DFT results

Calculations on Mn₃MgC [Pm-3m, cubic] with PBE yield a cell volume V (5 atoms) of 60.45 Å³.
Calculations on SiO2 [Cc] with LDA yield a volume of the unit cell (Z = 8) of 350.2 Å³.
Calculations on Na5GaO4 [Pmmn] with r2SCAN yield a unit cell volume (Z = 2) of 279.2 Å³.
With r2SCAN, we obtain for AmFr₂F₆ [P-3m1, trigonal] a volume of the unit cell (Z = 1) of 195.5 Å³.
Calculations on Zn₂CaSb₂ [P-3m1, trigonal] with r2SCAN+rVV10 yield a cell volume (Z = 1) of 125.5 Å³.
Calculations on GdAuAl4Ge2 [R-3m] with r2SCAN yield a unit cell volume (hexagonal axes, 24 atoms) of 477.8 Å³.
With PBEsol, we obtain for CoMnP [Pnma, orthorhombic] a cell volume V (12 atoms) of 129.8 Å³.
With PBE, we obtain for HfCr12Al3 [P4/mmm] a volume of the conventional unit cell (Z = 1) of 215.4 Å³.
With r2SCAN, we obtain for NiCa₃P₂ [Pnma, orthorhombic] a unit cell volume (24 atoms) of 513.8 Å³.
Calculations on Ni₂TiP₂ [P-3m1, trigonal] with r2SCAN yield a cell volume V of 66.20 Å³ and a number of formula units Z of 1.
Calculations on MnV₃ [Cmmm, orthorhombic] with PBE+rVV10L yield a cell volume of 100.3 Å³ and a number of formula units Z of 2.
With PBE, we obtain for NbTa₂C₃ [Immm, orthorhombic] a cell volume (12 atoms) of 134.8 Å³ and a volume per atom of 11.23 Å³.
With LDA, we obtain for In2AlGaAs2Sb2 [Pm] a cell volume V of 221.6 Å³, a number of atoms in the cell of 8 and a volume per atom of 27.70 Å³.
With PBE, we obtain for Ni₄Mn₃Ge₄ [Immm, orthorhombic] a unit cell volume (22 atoms) of 301.6 Å³.
Calculations on YN [P63/mmc] with rSCAN yield a cell volume V (Z = 2) of 68.35 Å³.
Calculations on Sr2Ni3F10 [C2/m] with r2SCAN+U yield a unit-cell volume of 741.6 Å³ and a number of atoms in the cell of 60.